La5Pb3 [P6_3/mcm] / r2SCAN / computed bandgap 0.0 eV
2H-CuScO2, at T = 600 K / r2SCAN / third-order force as a percentage of the second-order force for classical thermal displacements 26 / 4ph percentage of the scattering rate of heat-carrying modes 21 / tunnelling contribution as a percentage of thermal conductivity 3